Calculated properties

- orthorhombic Si$_2$GeO$_6$ (space group C222): DFT (r2SCAN) volume of the unit cell (18 atoms) 260.7 Å³
- trigonal CdZnSSe (space group P3m1): DFT (r2SCAN) unit cell volume 192.2 Å³, number of formula units Z 2
- tetragonal Ca$_2$MgIn$_3$ (space group P4/mmm): DFT (r2SCAN) volume of the conventional unit cell (6 atoms) 157.0 Å³
- Pd3TiO5 (space group Cmmm): hybrid DFT (HSE06) volume of the unit cell 427.3 Å³, number of formula units Z 4, volume per atom 11.87 Å³
- C14H13NO4S (space group P-1): r2SCAN+rVV10 volume of the conventional unit cell (Z = 2) 628.3 Å³
- monoclinic MnV$_2$O$_5$ (space group Cc): r2SCAN+U unit cell volume (Z = 4) 335.7 Å³
- trigonal GaAl$_2$BAs$_4$ (space group P3m1): DFT (PBEsol) cell volume V (Z = 1) 163.6 Å³, volume per atom 20.45 Å³
- CdSnBr4 (space group P4/nmm): rVV10 cell volume (Z = 2) 400.2 Å³
- trigonal CsCu$_3$O$_2$ (space group P$\bar{3}$m1): DFT (r2SCAN) unit cell volume (Z = 1) 126.2 Å³
- cubic MgSb$_2$S$_4$ (space group Fd$\bar{3}$m): DFT (r2SCAN) unit cell volume (56 atoms) 1390 Å³
- tetragonal Ca$_2$MgMoO$_6$ (space group I4/m): DFT (PBE) volume of the conventional unit cell (Z = 2) 236.7 Å³, volume per atom 11.84 Å³
- orthorhombic Au$_4$In$_3$Sb (space group Pmm2): DFT (r2SCAN) unit cell volume 172.3 Å³, number of atoms in the cell 8, volume per atom 21.54 Å³